KInO2 [#166]
functional: r2SCAN with independent particles and HSE06's gap
Abbe's number: 35.0
spread of the absorption onset energy E_onset between polarisations: 0.02 eV
ε_∞ (IPA): 3.45
maximum theoretical power conversion efficiency (PCE) of a solar absorber layer 500 nm thick: 0.0 %
optical absorption coefficient α at 589 nm: 0.00 per μm